Simulation summary

HSE06 run on LiCa4B3N6 [Im-3m], neutral missing boron atom (V_{B}), 28-atom cell, μi = μi(pure element) (remark: doubtful: it includes the strain energy of another functional's geometry) finished: formation energy = 5.06 eV
r²SCAN run on Co2Rh3Pt3 [Pmmm] finished: net magnetic moment = 0.83 μB per atom
r²SCAN run on Ca2Rh3Ir2B4 [Fmmm] finished: elastic constant (C44) = 88.6 GPa, elastic constant (C55) = 87.2 GPa, elastic constant (C66) = 77.9 GPa
r2SCAN+U run on AgNi(O2)2 [P-1] finished: electrons per atom (filled shells, Ag 4d) = 9.6, band centre from the Fermi level (filled shells, Ag 4d) = -3.35 eV, electrons per atom (filled shells, Ni 3d) = 8.2, band centre from the Fermi level (filled shells, Ni 3d) = -3.94 eV, electrons per atom (filled shells, O 2p) = 4.5, band centre from the Fermi level (filled shells, O 2p) = -5.03 eV
r²SCAN run on Dy2FeGa8 [P4/mmm] finished: mean Bader basin volume (Dy) = 16.1 Å³, mean Bader basin volume (Fe) = 13.6 Å³, mean Bader basin volume (Ga) = 18.8 Å³
r²SCAN run on LiMnTeO6 [P312] finished: Curie temperature = 355 K, mean field temperature = 444 K, Curie Weiss temperature = 444 K, magnon bandwidth = 168 meV
PBEsol+DMFT run on NbRh2Zn [Fm-3m] finished: largest lasting moment of a d shell in the paramagnet = 0.108 μB, largest instantaneous moment of a d shell = 1.699 μB, mass enhancement of the quasiparticles = 1.140
r²SCAN run on KTaB2O6 [Pmn21] (remark: has imaginary modes) finished: electronic permittivity = 3.05, ionic permittivity = 8.58, refractive index = 1.75, birefringence = 0.028, reflectance below the gap = 0.074, electronic polarisability = 13.1 Å³ per formula unit
HSE06 run on LiPtH [P4/mmm] finished: bulk modulus = 110 GPa
a dielectric-dependent hybrid+SOC run on KxAg1−xSbO3 (x = 0.5)/KTaO3 heterojunction, pseudomorphic on K0.5Ag0.5SbO3(001) (remark: this method failed a lab check: barrier for electrons) finished: electron barrier from the first layer into the second = 2.064 eV
r2SCAN+rVV10 run on Cmcm InPO4(011) on Fm-3m MgSe(100) finished: work of separation = 0.997 J/m², shortest distance across = 1.94 Å, interface dipole = 1.38 eV
r²SCAN run on hexagonal titanium diboride, [1-100], [11-20] shear strain component = +3.38% finished: density of states within about 0.2 eV of the Fermi level = 0.127 states/eV per atom, energy relative to the unstrained cell = 9.290 meV/atom, shear stress = 10.35 GPa